Simulation summary

crystal	symmetry	theory	remark	result
ReV	Pm-3m	PBEsol+SOC	-	conventional cell volume (Z = 1) 27.20 Å³; volume per atom 13.60 Å³
AlGaP2	R3m	PET-MAD-S 1.6 (machine-learned potential)	-	unit cell volume (hexagonal axes, 12 atoms) 244.7 Å³
In2Te5	I4/m	PBEsol	-	unit cell volume (Z = 2) 464.6 Å³
Ta2VCN2	P3m1	PBEsol	-	unit cell volume 60.85 Å³; number of atoms in the cell 6; volume per atom 10.14 Å³
GaPtSc	Pnma	r²SCAN	-	unit-cell volume 207.1 Å³; number of atoms in the cell 12; volume per atom 17.26 Å³
Sr2HfPt4Ga3	P-4m2	r²SCAN	-	volume of the conventional unit cell (Z = 1) 203.9 Å³
Pb2Se3Sn4Te3	C2/m	PBEsol	doubtful: it relaxed to a cell whose proportions differ from the given one's by over 8%	unit cell volume 704.2 Å³; number of formula units Z 2
S8Ti3Zr	P-4m2	PBEsol	-	unit cell volume 240.7 Å³; number of atoms in the cell 12
B6ClNa3O10	P212121	r²SCAN	-	unit cell volume (Z = 4) 943.2 Å³
LaNbO6Sr2	R-3	mBEEF	-	conventional cell volume (hexagonal axes, 30 atoms) 458.3 Å³
Br4CoCu2	I-42m	BEEF-vdW	-	unit cell volume 378.8 Å³; number of formula units Z 2
MoTi	Cmmm	PBEsol	-	conventional cell volume (4 atoms) 61.53 Å³
AsIn2Sb	Ima2	r²SCAN	-	unit cell volume 1018 Å³; number of atoms in the cell 32
LaS2Sc	R-3m	r2SCAN+rVV10	-	volume of the unit cell (hexagonal axes, Z = 3) 253.1 Å³
Cd2GaLiTe4	I-42m	vdW-DF-C09	-	volume of the conventional unit cell (Z = 2) 520.1 Å³
F24Ge2Sn4Ti3	P21/c	rev-vdW-DF2	-	unit cell volume 977.5 Å³; number of formula units Z 2
La5O9Y	R3	MACE-MPA-0 (machine-learned potential)	-	volume of the unit cell (hexagonal axes) 724.1 Å³; number of formula units Z 3
Ag4Al	I4/m	PBEsol	-	unit cell volume (10 atoms) 163.1 Å³; volume per atom 16.31 Å³
CMgZr3	Pm-3m	r²SCAN	-	cell volume 97.15 Å³; number of atoms in the cell 5; volume per atom 19.43 Å³
Mg3O5Sn2	Immm	MACE-MPA-0 (machine-learned potential)	-	unit cell volume 273.0 Å³; number of atoms in the cell 20; volume per atom 13.65 Å³
Cd4SSe2Te	Pc	HSE06	-	volume of the unit cell 472.5 Å³; number of atoms in the cell 16
CaGe2LaPd4	P-6m2	r²SCAN	-	cell volume V (8 atoms) 160.9 Å³
Ca4GeAs	P4/mmm	BEEF-vdW	-	unit cell volume 181.5 Å³; number of atoms in the cell 6; volume per atom 30.25 Å³
BaNiSn6	R-3m	r²SCAN	-	cell volume (hexagonal axes, Z = 3) 678.0 Å³